HfN4Ti3 (Pm-3m, No. 221), He_i; r2SCAN meta-GGA (remark: in a cell of 16 atoms); He–host binding energy for a single guest atom -4.29 eV; V(host + one He atom) − V(host) 6.5 Å3